{"formula": "InO3Sb", "sg": "R3m, No. 160", "case": "(11-20) slab, thickness t = 11.9 Å", "xc": "DFT-LDA", "remark": "doubtful: the cells may differ in a second way, such as a distortion that only some of them made, so their differences needn't come from the stated change", "surface ionization potential [eV]": 7.00}